First-principles data

compound & symmetry & method & frequency of the strongest Raman-active phonon [1/cm] & percentage of the total Raman spectral area in the strongest line & absolute Raman scattering efficiency of the strongest line [×10⁻⁹ per cm per sr] & total Raman efficiency S$_{tot}$ [×10⁻⁹ per cm per sr] & average electronic contribution to the dielectric constant \\
\hline
Nd$_{2}$MgSnO$_{6}$ & P2$_{1}$/c & r2SCAN & 652 & 23 & 87 & 370 & 4.11 \\